Simulation summary

BN (P-6m2), neutral B vacancy (site 1 of 2), 48-atom cell, B-rich by PET-OMat-S (machine-learned potential) (remark: doubtful: it includes the strain energy of another functional's geometry) -> defect formation energy 9.63 eV
RbLiMnO3 (P-1) by r²SCAN+U -> volume 13.6 Å³ per atom
orthorhombic LiRhTiO4 (#74) by r²SCAN+rVV10 -> volume 10.4 Å³ per atom
trigonal Mg4Sb2O9 (#165) by r²SCAN -> net moment 0.00 μB per atom